DFT results

When Mg3InGa12 (P4/mmm, no. 123) is calculated with DFT (r2SCAN), the permittivity at 633 nm (ε1) is -50 and the permittivity at 633 nm (ε2) is 21.
When substitutional arsenic on the antimony site in KSb (P2_1/c, no. 14) (4e position (0.32, 0.6, 0.29), grown under conditions most conducive to this defect) is calculated with r2SCAN+rVV10 with HSE06 band edges, the formation energy with Fermi level at valence band top (charge +2) is 0.90 eV, the formation energy with Fermi level at valence band top (charge 0) is 0.02 eV and the formation energy with Fermi level at valence band top (charge -2) is 3.19 eV.
When PdPtB (P2/m, no. 10) is calculated with DFT (r2SCAN), the field gradient's asymmetry (Pd) is 1, the quadrupole coupling size (Pd) is 91.5 MHz and the highest NQR line (Pd) is 24.2 MHz.
We ran r2SCAN with HSE06's shift on amorphous Ta0.5Zr0.3La0.2O2.15 (remark: a learned potential made the glass) and found that its theoretical Tauc gap is 4.839 eV and its refractive index at 633 nm is 2.124.
When zinc on the magnesium site in MgHgZn2Se4 (I-42m, no. 121) (at the chemical potential limit most favorable to the defect) is calculated with r2SCAN+rVV10 with HSE06 band edges, the formation energy with Fermi level at valence band top (charge +2) is 0.34 eV and the formation energy with Fermi level at valence band top (charge 0) is -0.06 eV.
We ran DFT (r2SCAN) on Nb2Pt9Ga (P4/mmm, no. 123) and found that its quadrupole coupling size (Ga) is 4.89 MHz and its highest NQR line (Ga) is 2.45 MHz.
When SrCoCuZn (R3m, no. 160) is calculated with DFT (r2SCAN), the density of states within about 0.2 eV of the Fermi level is 0.580 states/eV per atom, the mean Fermi velocity is 4.440 10⁵ m/s, the spin polarisation near the Fermi level is -34.19 % and the largest spin moment on one atom is 1.762 μB.
We ran r2SCAN+rVV10 on CdZn3S3Se (R3m) and found that its mean electron mass is 0.17 electron masses.